First-principles data

Zr5SiBi3 [P63/mcm] by GGA-PBEsol → fully quasi-harmonic average linear thermal expansivity at 300 K using the PBEsol functional 10.9 ppm/°C, fraction of the positive thermal expansion canceled by negative-Grüneisen modes at 300 K (PBEsol) 0.0 %, mismatch in average coefficient of linear thermal expansion (CLTE) between 300 and 1000 K against a reference of 8 × 10⁻⁶/K (PBEsol) 2.8 ppm/°C
Sc3Pt3BeSi2 [P-62m] by PBEsol, fully quasi-harmonic → fully quasi-harmonic average linear thermal expansivity at 300 K using the PBEsol functional 9.2 ppm/°C
PPb3Zr5 [P63/mcm, #193] by GGA-PBEsol → fully quasi-harmonic average linear thermal expansivity at 300 K using the PBEsol functional 10.3 ppm/°C, fraction of the positive thermal expansion canceled by negative-Grüneisen modes at 300 K (PBEsol) 0.0 %
As3MgRbRu4Si [I4/mmm, #139] by PBEsol, fully quasi-harmonic → fully quasi-harmonic average linear thermal expansivity at 300 K using the PBEsol functional 12.9 ppm/°C